First-principles data

Formula; Space group; System; Method; Remark; Result; measured
K₂Cr₃Cl₂F₆; P2₁/c; -; r2SCAN+U shifted to the HSE06 gap; -; "direct absorption onset at α = 1 μm⁻¹ 4.41 eV; theoretical absorption onset energy minus bandgap 0.39 eV; direct absorption onset at α = 10 μm⁻¹ 5.95 eV; optical absorption coefficient for vertical transitions at a wavelength of 589 nm 0.00 per μm; theoretical maximum power conversion efficiency of a 0.5 μm thick solar cell from direct absorption 0.0 %"; -
Pb (111) on top of GaN (11−20); -; -; r2SCAN+rVV10 with HSE06 band edges; -; Schottky barrier Φn 1.15 eV; Pb on GaN: Schottky barrier for electrons = 0.73 eV ((0001) face, laterally homogeneous, extrapolated to n=1, I/V)
CrIr5; Cmmm; -; r2SCAN + spin-orbit coupling; -; "orbital magnetic moment of chromium with spins along the b axis 0.077 Bohr magnetons; local orbital moment on Cr for spin quantisation along the c axis 0.071 Bohr magnetons"; -
U₂Pu₃O₁₀; C2/m; -; r2SCAN+U; -; "width of the fully spin-polarized energy window below the VBM 2.52 eV; opposite-spin conduction band edge above the CBM 1.24 eV"; -
BaIrSbO₆; P312; -; r2SCAN; -; "Néel temperature TN 52 K; mean-field transition temperature TMF 69 K; Curie–Weiss temperature 40 K; bandwidth of the spin-wave dispersion 25 meV; maximum magnon velocity v_max 4.5 km/s; lowest spin-wave speed c_min 3.2 km/s"; -
ScGa4AlSb6; P3m1; -; PBEsol; -; ΔEf -0.14 eV atom⁻¹; -
W₂PtAl₃; R-3m; on the lattice of Ta2PtAl3; HSE06; -; theoretical energy gap 0.00 eV; -
L12 LiAu₃; -; -; r2SCAN; -; DOS at EF with SOC 0.29 per eV per atom; -
NdCoAl₄; Pmma; -; r2SCAN; -; "reflectivity (450 nm) 51 %; reflectivity (550 nm) 52 %; reflectivity (633 nm) 55 %; reflectivity (650 nm) 56 %"; -
W₂Rh₉Pt; P4/mmm; -; r2SCAN; -; "L* 87; a* 2; b* coordinate in CIELAB colour space 1; CIE 1976 a,b chroma 2"; -
HfBr; R-3m; -; r2SCAN+rVV10; -; "energy cost of exfoliation per unit area (ΔE_exf) 18.4 meV/Å²; exfoliation energy without dispersion correction 2.58 meV/Å²"; -
AlBC; P-6m2; -; r2SCAN; metallic, and in good metals electrons carry most of the heat; "bulk-to-shear modulus ratio 1.04; longitudinal sound velocity 12.1 km/s; vt 7.82 km/s; average sound velocity 8.58 km/s; Debye temperature TD 1203 K; minimum phonon thermal conductivity 3.4 W/m·K"; -
Nb₃TaTiMo₂; R-3m; 2 + 2 superlattice; PET-OMat-S (machine-learned potential); -; "Hill shear modulus 32.26 GPa; E_VRH 91.31 GPa; elastic constant C11 217.7 GPa; elastic constant C12 157.6 GPa; elastic constant C13 158.4 GPa; elastic constant C33 232.9 GPa"; -
Ta2Cr3B4; P21/c; -; r2SCAN; -; "density 10.48 g/cm3; E_compound − E_competing phases -13 meV/atom; cohesive energy (E_coh) 6.29 eV atom⁻¹; electronic DOS g(EF) 0.49 per eV per atom"; -
hexagonal YGa₂ (10-11)/monoclinic ScAl₃N₄ (010) [wurtzite (11-20)]; -; -; r2SCAN+rVV10; this method failed a lab check: work of separation; work of separation W_sep 1.46 J/m^2; -
Zn4P6ON12; I-43m; Zn on N's site; DD-RSH-CAM; further charges may be stable; "charge-state transition level (+3/+1) referenced to the VBM 3.07 eV; charge-state transition level (+3/+1) under the CBM 2.62 eV; charge-state transition level (+1/-1) referenced to the VBM 3.75 eV; charge-state transition level (+1/-1) under the CBM 1.94 eV; charge-state transition level (-1/-3) referenced to the VBM 5.27 eV; charge-state transition level (-1/-3) under the CBM 0.42 eV"; -